Task: estimate the hybrid DFT (HSE06) result for monoclinic V2MnNa2Se6 (space group C2/m).
Answer: calculated VBM–CBM gap 0.00 eV

Q: What does r²SCAN+rVV10 give for P4/mmm TaRu(101) on Fm-3m ZrN(100)?
A: The work per unit area to separate the interface into two free surfaces is 2.80 J/m2, the shortest nearest-neighbor distance across the interface is 2.28 Å and the contact potential difference V_CPD is 2.51 eV.

Q: What does DFT (r2SCAN) give for DyCuS2 (space group Pnma) (at 300 K)?
A: The third-order force as a percentage of the second-order force for classical thermal displacements is 22, the 100 × τ_4ph⁻¹/τ_total⁻¹ for heat-carrying modes is 18 and the percentage contribution of tunneling to thermal conductivity is 9.

Task: estimate the DFT (r2SCAN) result for orthorhombic Ir2AlBa4O10 (space group Cmc21).
Answer: average electron effective mass 11.00 m₀

Q: What does r²SCAN+U give for the (10-10) facet of trigonal CsVS2O8 (space group P-3) (O-terminated, with SO beneath, from the bulk band edges)?
A: The surface ionization energy is 6.75 eV.

Task: estimate the DFT (r2SCAN) result for LaRuIn4 (space group Cmcm).
Answer: In 5s electron count per atom (filled states) 1.1, occupied In 5s band center relative to the Fermi level -5.44 eV, In 5p electron count per atom (filled states) 1.9 and occupied In 5p band center relative to the Fermi level -2.79 eV

Task: estimate the DFT (r2SCAN) result for Mg2PtGa8 (space group P4/mmm).
Answer: mean net atomic charge of Mg from Bader analysis 1.60 e, mean net atomic charge of Pt from Bader analysis -1.37 e and mean net atomic charge of Ga from Bader analysis -0.23 e

Q: What does r²SCAN+rVV10 give for non-crystalline H18Si82 (mass density 2.229 g cm⁻³) (remark: a learned potential made the glass)?
A: The ε∞ is 14.4 and the ε_static is 15.8.

Task: estimate the DFT (r2SCAN) result for the (213) facet of kesterite ZnCu2GeS4 (remark: may be polar).
Answer: γ_surf 0.61 J/m2

Task: estimate the PBE0 result for As on Si's site next to C on Si's site in α-quartz SiO2 (space group P3221) (remark: the host may rearrange around As_Si–C_Si(-1)).
Answer: E(+/-) - E_VBM 4.25 eV

Task: estimate the r²SCAN+U result for monoclinic CuNiS2O8 (space group P21/c).
Answer: calculated VBM–CBM gap 2.19 eV

Task: estimate the DFT (r2SCAN) result for NaHg2O2I (space group P6222).
Answer: energy above the hull (EAH) 0.0 meV atom⁻¹, cohesive energy 2.31 eV per atom, density 7.40 g/cm^3 and ΔHf (incl. SOC) -0.828 eV per atom